Compound  Symmetry  Functional  Remark  Magnetic moment [μB per formula unit]
trigonal InGeTe₃  P3̄1m  HSE06+D3  -  0.00
rhombohedral CrNbCN  R3m  DFT (r2SCAN)  another spin order may be lower  2.0
hexagonal CaAg₂Zn₃  P6/mmm  DFT (r2SCAN)  -  0.00
CaMn4Si5O15  P-1  r2SCAN+U  -  0.00